Calculated properties

Compound & Space group & System & Functional & Remark & Result \\
\hline
CdPdF$_{6}$ & R-3, no. 148 & Li substitutional on Cd, at the chemical potential limit most favorable to the defect & r2SCAN with HSE06 band edges & further charges may be stable & defect formation energy at the valence band maximum (q = 0) 1.52 eV; defect formation energy at the valence band maximum (q = -1) 2.88 eV \\
NaHf2(AsO4)3 & R-3c & Mg on Na's site, in the growth that favours it most & r2SCAN with HSE06 band edges & - & defect formation energy at the valence band maximum (q = +1) -1.88 eV; defect formation energy at the valence band maximum (q = 0) 2.75 eV; defect formation energy at the valence band maximum (q = -1) 6.57 eV \\
scandium sesquitelluride & Fddd, no. 70 & I substitutional on Te, Wyck. 32h, x/a = 0.12, y/b = 0.37, z/c = 0.54, allowed chemical potentials that minimize the defect's E$_{f}$ & r2SCAN+rVV10 with HSE06 band edges & - & defect formation energy at the valence band maximum (q = +1) -0.21 eV; defect formation energy at the valence band maximum (q = 0) 0.38 eV \\
olivine dimagnesium silicate & - & Al substitutional on Si, at the chemical potential limit most favorable to the defect & r2SCAN with HSE06 band edges & further charges may be stable & defect formation energy at the valence band maximum (q = 0) 1.63 eV; defect formation energy at the valence band maximum (q = -1) 3.72 eV \\
strontium hexafluorozirconate & Cmme, no. 67 & S substitutional on F, lattice site 8m, (x, y, z) = (0, 0.08, 0.15), growth environment most conducive to this defect & r2SCAN with HSE06 band edges & further charges may be stable & defect formation energy at the valence band maximum (q = +3) -7.93 eV; defect formation energy at the valence band maximum (q = +2) -4.17 eV; defect formation energy at the valence band maximum (q = +1) -1.19 eV; defect formation energy at the valence band maximum (q = 0) 2.90 eV; defect formation energy at the valence band maximum (q = -1) 7.20 eV \\
MgSi2B12 & Pnma & C on Si's site, site 4c at 0.08 0.25 0.87, in the growth that favours it most & r2SCAN with HSE06 band edges & - & defect formation energy at the valence band maximum (q = 0) 1.76 eV; defect formation energy at the valence band maximum (q = -1) 5.37 eV \\
MgZn$_{3}$Se$_{4}$ & P-43m, no. 215 & Cr substitutional on Mg, at the chemical potential limit most favorable to the defect & r2SCAN with HSE06 band edges & - & defect formation energy at the valence band maximum (q = +2) -0.43 eV; defect formation energy at the valence band maximum (q = +1) -0.16 eV; defect formation energy at the valence band maximum (q = 0) 0.79 eV; defect formation energy at the valence band maximum (q = -1) 3.01 eV \\
Cd3ZnO4 & Pmn21 & Li on Cd's site, site 4b at 0.25 0.33 0.5, in the growth that favours it most & r2SCAN with HSE06 band edges & - & defect formation energy at the valence band maximum (q = +1) 1.73 eV; defect formation energy at the valence band maximum (q = 0) 1.80 eV; defect formation energy at the valence band maximum (q = -1) 1.98 eV \\
21R-carborundum & - & Li interstitial, at the chemical potential limit most favorable to the defect & r2SCAN with HSE06 band edges & - & defect formation energy at the valence band maximum (q = +1) -0.12 eV; defect formation energy at the valence band maximum (q = 0) 2.54 eV \\
Ca$_{3}$Ga$_{2}$N$_{4}$ & C2/c, no. 15 & La substitutional on Ca, 8f position, fractional coordinates 0.12, 0.36, 0.54, synthesis conditions most favouring the defect & r2SCAN with HSE06 band edges & further charges may be stable & defect formation energy at the valence band maximum (q = +1) -1.02 eV; defect formation energy at the valence band maximum (q = -1) 5.49 eV \\
NaBa$_{3}$TaO$_{6}$ & R-3c, no. 167 & Ta on the Na site, at the chemical potential limit most favorable to the defect & r2SCAN with HSE06 band edges & further charges may be stable & defect formation energy at the valence band maximum (q = +3) -8.85 eV; defect formation energy at the valence band maximum (q = +2) -5.33 eV; defect formation energy at the valence band maximum (q = 0) 2.71 eV \\
barium cadmium tantalate & P-3m1, no. 164 & Ta on the Cd site, at the chemical potential limit most favorable to the defect & r2SCAN with HSE06 band edges & further charges may be stable & defect formation energy at the valence band maximum (q = +3) -9.73 eV; defect formation energy at the valence band maximum (q = +2) -5.34 eV; defect formation energy at the valence band maximum (q = +1) -0.61 eV; defect formation energy at the valence band maximum (q = 0) 3.86 eV \\
Mg4ZnSe5 & R3m & Li on Mg's site, site 3a at 0 0 0.2, in the growth that favours it most & r2SCAN+rVV10 with HSE06 band edges & further charges may be stable & defect formation energy at the valence band maximum (q = +1) 1.47 eV; defect formation energy at the valence band maximum (q = 0) 0.99 eV; defect formation energy at the valence band maximum (q = -1) 1.79 eV \\
Sr$_{5}$Ti$_{2}$N$_{6}$ & C2/c, no. 15 & Ti interstitial, at the chemical potential limit most favorable to the defect & r2SCAN with HSE06 band edges & further charges may be stable & defect formation energy at the valence band maximum (q = +1) 2.52 eV; defect formation energy at the valence band maximum (q = 0) 4.77 eV \\
Cd$_{3}$BeSe$_{4}$ & P-43m, no. 215 & vanadium substitutional on Cd, at the chemical potential limit most favorable to the defect & r2SCAN+rVV10 with HSE06 band edges & - & defect formation energy at the valence band maximum (q = +3) 0.12 eV; defect formation energy at the valence band maximum (q = +2) -0.35 eV; defect formation energy at the valence band maximum (q = +1) -0.27 eV; defect formation energy at the valence band maximum (q = 0) 1.11 eV; defect formation energy at the valence band maximum (q = -1) 4.02 eV \\
Ba$_{2}$WO$_{3}$F$_{4}$ & Cc, no. 9 & F vacancy, 4a site, fractional coordinates 0.32, 0.46, 0.06, growth limit where the defect forms most readily & r2SCAN with HSE06 band edges & further charges may be stable & defect formation energy at the valence band maximum (q = +1) -3.70 eV; defect formation energy at the valence band maximum (q = 0) 0.53 eV \\
CuGa$_{2}$AsS$_{2}$ & I-4m2, no. 119 & Si substitutional on Ga, at the chemical potential limit most favorable to the defect & r2SCAN with HSE06 band edges & - & defect formation energy at the valence band maximum (q = +1) -0.12 eV; defect formation energy at the valence band maximum (q = 0) 0.97 eV; defect formation energy at the valence band maximum (q = -1) 2.42 eV \\
GaAlSb$_{2}$ & P-4m2, no. 115 & Sb interstitial, at the chemical potential limit most favorable to the defect & r2SCAN+rVV10 with HSE06 band edges & further charges may be stable & defect formation energy at the valence band maximum (q = 0) 3.12 eV; defect formation energy at the valence band maximum (q = -1) 3.70 eV \\
strontium thiocyanate & C2/c, no. 15 & N on the S site, equilibrated with the crystal's decomposition phases & r2SCAN with HSE06 band edges & - & defect formation energy at the valence band maximum (q = +1) 1.29 eV; defect formation energy at the valence band maximum (q = 0) 1.95 eV; defect formation energy at the valence band maximum (q = -1) 3.65 eV \\
Li$_{8}$TaNb$_{7}$O$_{24}$ & R3, no. 146 & N substitutional on O, 9b (0.15 0.67 0.72), allowed μ$_{i}$ giving the lowest defect E$_{form}$ & r2SCAN with HSE06 band edges & - & defect formation energy at the valence band maximum (q = +3) -3.58 eV; defect formation energy at the valence band maximum (q = +2) -1.69 eV; defect formation energy at the valence band maximum (q = 0) 2.85 eV; defect formation energy at the valence band maximum (q = -1) 4.84 eV \\
C$_{6}$H$_{4}$Ag$_{2}$N$_{8}$ & Pna2$_{1}$, no. 33 & C vacancy, 4a site at x = 0.15, y = 0.97, z = 0.15, in equilibrium with the competing phases the host would decompose into & r2SCAN+rVV10 with HSE06 band edges & - & defect formation energy at the valence band maximum (q = 0) 0.69 eV \\
RuIn$_{3}$ & P4$_{2}$/mnm, no. 136 & Ga substitutional on In, 4c site at fractional coordinates (0, 0.5, 0), growth optimized for forming this defect & r2SCAN with HSE06 band edges & - & defect formation energy at the valence band maximum (q = 0) 0.08 eV \\
Ag$_{3}$VSe$_{3}$S & R3m, no. 160 & Se vacancy, at the chemical potential limit most favorable to the defect & r2SCAN+rVV10 with HSE06 band edges & further charges may be stable & defect formation energy at the valence band maximum (q = 0) 1.51 eV \\
rhombohedral bismuth triselenide & R-3m, no. 166 & F substitutional on Se, 6c site at fractional coordinates (0, 0, 0.21), growth optimized for forming this defect & r2SCAN+rVV10 with HSE06 band edges & further charges may be stable & defect formation energy at the valence band maximum (q = +1) 0.10 eV; defect formation energy at the valence band maximum (q = 0) 0.92 eV; defect formation energy at the valence band maximum (q = -1) 2.41 eV \\